DFT results

When Na2ClF in P4/mmm is calculated with BLYP (remark: doubtful: the cell and its end members may not have kept one structure), the mixing enthalpy with respect to Fm-3m NaCl and Fm-3m NaF is 128.3 meV per atom.